Computed values

At the DFT-r2SCAN level, Mg₂Rh₂PdZn₅ (No. 127) shows an absorption of a small sphere in water (400 to 700 nm) of 22 μm²/μm³ and an absorption of a small sphere in water (700 to 1350 nm) of 5.8 μm²/μm³.
At the DFT-r2SCAN level, Pd8GeTe2 (C2/m) shows an absorption of a small sphere in water (400 to 700 nm) of 19 μm²/μm³ and an absorption of a small sphere in water (700 to 1350 nm) of 5.6 μm²/μm³.
At the DFT-r2SCAN level, MgZr₂Au (No. 99) shows an absorption of a small sphere in water (400 to 700 nm) of 15 μm²/μm³ and an absorption of a small sphere in water (700 to 1350 nm) of 4.0 μm²/μm³.
At the DFT-r2SCAN level, Ti₆TaMo₂ (No. 12) shows an absorption of a small sphere in water (400 to 700 nm) of 12 μm²/μm³ and an absorption of a small sphere in water (700 to 1350 nm) of 4.5 μm²/μm³.
At the DFT-r2SCAN level, Sc₆MgRu₅ (No. 71) shows an absorption of a small sphere in water (400 to 700 nm) of 15 μm²/μm³ and an absorption of a small sphere in water (700 to 1350 nm) of 6.8 μm²/μm³.
At the DFT-r2SCAN level, Pd₂SbTe₃ (No. 164) shows an absorption of a small sphere in water (400 to 700 nm) of 14 μm²/μm³ and an absorption of a small sphere in water (700 to 1350 nm) of 3.3 μm²/μm³.
According to DFT-r2SCAN, ScRuZn (Imma) has an absorption of a small sphere in water (400 to 700 nm) of 15 μm²/μm³ and an absorption of a small sphere in water (700 to 1350 nm) of 4.5 μm²/μm³.
At the DFT-r2SCAN level, La₂IrPtZn₄ (No. 38) shows an absorption of a small sphere in water (400 to 700 nm) of 15 μm²/μm³ and an absorption of a small sphere in water (700 to 1350 nm) of 6.0 μm²/μm³.